DFT results

GeSbTe3 (R3m, no. 160) was studied in r²SCAN, where its root-mean-square Fermi velocity equals 6.74 10⁵ m/s, its plasma frequency along a equals 4.77 eV, its plasma frequency along b equals 4.77 eV, its plasma frequency along c equals 4.09 eV and its mean plasma frequency within the layers in r2SCAN equals 4.77 eV.

Within r²SCAN, NbV2C (C2/m, no. 12) is found to have a root-mean-square Fermi velocity of 3.36 10⁵ m/s.

NiAs-type IrSn was studied in r²SCAN, where its root-mean-square Fermi velocity equals 9.18 10⁵ m/s, its plasma frequency along a equals 6.91 eV, its plasma frequency along b equals 6.91 eV and its plasma frequency along c equals 5.32 eV.